Within r2SCAN shifted to the HSE06 gap, monoclinic Sr2SnF8 (space group No. 12) is found to have a refractive index at long wavelengths of 1.44, an electronic permittivity of 2.08, a refractive index at 589 nm of 1.45, a birefringence at long wavelengths of 0.024, a birefringence at 589 nm of 0.025 and a Abbe number of 94.
Within HSE06 with spin-orbit coupling, orthorhombic PbPoO3 (space group No. 33) is found to have a band gap with spin-orbit coupling in HSE06 of 2.37 eV, a spin splitting at the valence edge in HSE06 of 50 meV, a linear coefficient of the valence edge's spin splitting in HSE06 of 0.50 eV Å, a share of Rashba's pattern in the valence edge's spins in HSE06 of 59 %, a share of the valence edge's spins on one axis in HSE06 of 99 % and an overall share of the valence edge's spins on one axis in HSE06 of 99 %.
Within r2SCAN, orthorhombic Cs2PdIrO4 (space group No. 38) is found to have a distance to the next valence band of its spin of 0.00 eV.
Within MVS, orthorhombic Al3In3P2N3Sb (space group No. 25) (+1% biaxial strain in the (100) plane, other dimensions held) is found to have a density of states within about 0.4 eV of the Fermi level of 0.195 states/eV per atom.
The Li_Be defect in tetragonal Cd4BeSe5 (space group No. 82) (in the growth that favours it most) was studied in r2SCAN+rVV10 with HSE06 band edges, where its formation energy with Fermi level at valence band top (charge +1) equals 1.36 eV, its formation energy with Fermi level at valence band top (charge 0) equals 1.26 eV and its formation energy with Fermi level at valence band top (charge -1) equals 1.35 eV.
orthorhombic Cs2AgPdO4 (space group No. 38) was studied in r2SCAN shifted to the HSE06 gap, where its onset of direct absorption at 10 per μm equals 1.73 eV.
AlCr on an amorphous Al2O3 substrate was studied in r2SCAN (remark: a learned potential made the glass), where its work function of the parted electrode equals 4.224 eV and its unrelaxed work of separation equals 1.510 J/m².
monoclinic Co2NiSi3 (space group No. 12) was studied in PBEsol, where its lowest optical phonon at the zone centre (negative if imaginary) equals 176.2 cm⁻¹.
Within Boltzmann equation in r2SCAN+U, trigonal ZrW3O8 (space group No. 156) (temperature: 300) is found to have a mean lattice thermal conductivity in r2SCAN+U at 300 K of 13.2 W/(m K), a lattice thermal conductivity in its worst direction at 300 K by the Boltzmann equation in r2SCAN+U of 9.11 W/(m K), a ratio of the best direction's lattice thermal conductivity to the worst's at 300 K by the Boltzmann equation in r2SCAN+U of 1.67, a mean width of the phonons, as a share of their frequency, at 300 K by the Boltzmann equation in r2SCAN+U of 0.93 % and a share of the lattice thermal conductivity that is tunnelling between modes at 300 K by the Boltzmann equation in r2SCAN+U of 1.69 %.
Within r2SCAN, orthorhombic Ti3FeIr2Ga2Al (space group No. 38) is found to have a site moments (Fe) of 2.19 μB.
monoclinic Cs4YF7 (space group No. 12) was studied in r2SCAN, where its electron effective mass equals 0.59 m_e.
Within WC, orthorhombic ordered Rb0.5Li0.5Br (space group No. 71) (-1.5% uniaxial strain along [100]) is found to have a calculated smallest direct gap of 4.186 eV.
orthorhombic Gd2HfO5 (space group No. 63) was studied in r2SCAN, where its largest spin moment within a sphere equals 6.83 μB and its best other order less best altermagnet equals -3.5 meV per magnetic atom.
Within r2SCAN, K5Nb12O32 (space group P2/m) is found to have a mean surface energy of the equilibrium shape of 0.39 J/m², a share of the equilibrium shape on its main form of face of 64 %, a flatness of the equilibrium shape of 3.14, an elongation of the equilibrium shape of 1.2, a sphericity of the equilibrium shape of 0.69 and a formation energy of a 5 nm particle of -2.759 eV per atom.
CoSn8 (space group P-62m) was studied in r2SCAN+rVV10, where its formation energy equals 0.1 eV/atom.
Within HSE06, triclinic germanium disulfide (space group No. 1) is found to have a magnetic moment of 0.0 μB/atom.
Electrons in tetragonal SiS2 (space group I-42d) was studied in r2SCAN with spin–orbit coupling, where its Seebeck coefficient at 900 K (doping 1e+18 per cm³) equals -664 μV/K, its Seebeck coefficient at 900 K (doping 1e+19 per cm³) equals -467 μV/K, its Seebeck coefficient at 900 K (doping 1e+20 per cm³) equals -283 μV/K and its Seebeck coefficient at 900 K (doping 1e+21 per cm³) equals -138 μV/K.
Within r2SCAN, trigonal HfNb3V8 (space group No. 156) is found to have a states at Fermi level with spin-orbit coupling of 1.24 per eV per atom and a cohesive energy with spin-orbit coupling of 5.22 eV/atom.
The Ag_Rh defect in rhombohedral BaRh2Zn (space group No. 166) (25% Ag) was studied in HISS, where its density of states within about 0.4 eV of the Fermi level equals 0.336 states/eV per atom.
P63mc ZnO (10-10) with a Fm-3m CsH (100) overlayer was studied in r2SCAN+rVV10, where its work of separation equals 0.911 J/m², its shortest distance across equals 1.62 Å and its interface dipole equals -2.96 eV.
Within r2SCAN, MgAg3Sn (space group Cmcm) is found to have a resistivity at 300 K of 12 μΩ cm.
rhombohedral CrMoO3 (space group No. 148) (at 300 K) was studied in r2SCAN+U, where its lattice thermal conductivity (a) equals 32 W/(m K), its lattice thermal conductivity (b) equals 32 W/(m K) and its lattice thermal conductivity (c) equals 40 W/(m K).
Nb3S4 (space group P-3m1) was studied in r2SCAN+rVV10, where its states at the Fermi level per eV per atom of its element (Nb 4d) equals 0.57 and its states at the Fermi level per eV per atom of its element (S 3p) equals 0.066.
P-3m1 TiSe2 (0001) with a P63/mmc PtSn (10-10) overlayer was studied in r2SCAN+rVV10, where its work of separation equals 0.65 J/m², its shortest distance across equals 2.71 Å and its contact potential equals -0.98 eV.